compound, symmetry, theory, result
YAlTeO6, P-31c, r2SCAN, volume of the unit cell (18 atoms) 212.9 Å³
Mg3PtAu2, P4/mmm, r2SCAN+SOC, volume of the unit cell (6 atoms) 100.1 Å³
Hf4C2AsS, P-6m2, r2SCAN, unit-cell volume (8 atoms) 122.7 Å³
BaSrCu2S2F2, P4mm, HSE06, cell volume V (8 atoms) 144.7 Å³
C5H5NTe3, P-1, r2SCAN+D3(BJ), unit-cell volume 417.0 Å³; number of atoms in the cell 28
zircon-type scandium(III) phosphate, I41/amd, MACE-MPA-0 (machine-learned potential), cell volume V (Z = 4) 262.2 Å³
AgInSeS, I212121, HSE06, volume of the unit cell 422.8 Å³; number of atoms in the cell 16
NiIrO4, Cmmm, r2SCAN, unit cell volume 121.8 Å³; number of formula units Z 2; volume per atom 10.15 Å³
CsCl-type MgPd, Pm-3m, PBEsol, volume of the conventional unit cell (Z = 1) 31.12 Å³
Cu3In2, P-3m1, r2SCAN, unit cell volume 83.04 Å³; number of atoms in the cell 5; volume per atom 16.61 Å³
K3Cu3Ta2S8, C2/c, r2SCAN+rVV10, unit-cell volume 1564 Å³; number of atoms in the cell 64; volume per atom 24.43 Å³
TiMnO4, Cmmm, PBE, cell volume V (Z = 2) 120.8 Å³
VNi2Ga, P4/mmm, LDA, volume of the unit cell 45.48 Å³; number of atoms in the cell 4
zinc-blende InAs, F-43m, LDA, cell volume V (Z = 4) 221.1 Å³
YbAuBi, P63mc, r2SCAN+rVV10, unit cell volume (Z = 2) 151.9 Å³
Ru2BC, P-6m2, SevenNet-l3i5 (machine-learned potential), conventional cell volume (16 atoms) 164.4 Å³; volume per atom 10.27 Å³
AgMn4F12, Im-3m, PBE, cell volume V (Z = 2) 494.0 Å³
Y3Sc3RuTe2, P-62m, PBE, unit-cell volume (9 atoms) 221.8 Å³; volume per atom 24.64 Å³
LaPdSi, P-6m2, PBEsol, volume of the unit cell (3 atoms) 65.25 Å³; volume per atom 21.75 Å³
HfZrTi2Ge2Si6, C2, PET-OMat-S (machine-learned potential), volume of the unit cell (24 atoms) 380.4 Å³
Au2InScSe3S, P1, r2SCAN, unit cell volume (8 atoms) 198.0 Å³
DyBi2O4Cl, P4/mmm, SevenNet-l3i5 (machine-learned potential), unit-cell volume (Z = 1) 137.9 Å³
VNb7, P4/mmm, r2SCAN, cell volume V 139.8 Å³; number of formula units Z 1
Mo8Cr, I4/mmm, HSE06, cell volume 269.7 Å³; number of formula units Z 2
Hf2CN, P4/mmm, MACE-MPA-0 (machine-learned potential), unit-cell volume 47.70 Å³; number of atoms in the cell 4; volume per atom 11.92 Å³
α-dilithium oxide, -, PBEsol, volume of the conventional unit cell 96.13 Å³; number of formula units Z 4
ZrNbMo, I4mm, MACE-MPA-0 (machine-learned potential), volume of the conventional unit cell 113.2 Å³; number of atoms in the cell 6
silver nickel oxide, R-3m, r2SCAN+U, "volume of the unit cell (hexagonal axes, 36 atoms) 412.6 Å³"
Ti2NbAl, P4/mmm, r2SCAN, conventional cell volume (Z = 1) 67.50 Å³
Ga4AlAs5, I-4, PBE+D3, cell volume 471.9 Å³; number of formula units Z 2
MgBeSe2, P-4m2, PBEsol, conventional cell volume 84.72 Å³; number of formula units Z 1
Ca2YWO6, C2/m, r2SCAN+U, cell volume 264.4 Å³; number of atoms in the cell 20